Calculated properties

Task: estimate the r2SCAN+U result for Ba3La2Cr2Ti3O15 in Cmmm, #65.
Answer: elastic constant (C44) 115 GPa, elastic constant (C55) 121 GPa and elastic constant (C66) 110 GPa

Task: estimate the r2SCAN result for CrCo5P in P4/mmm, #123.
Answer: interband ε2 (0.5 eV) 68, interband ε2 (0.75 eV) 65, interband ε2 (1 eV) 49, interband ε2 (1.25 eV) 46, interband ε2 (1.5 eV) 39 and interband ε2 (2 eV) 36

Q: What does r2SCAN give for Ba2PtZn6Al in R-3m, #166?
A: The mean interband ε2 from 800 to 2500 nm is 41.

Task: estimate the r2SCAN result for Sr2ZrO2S2 in I4/mmm.
Answer: calculated least direct gap 2.83 eV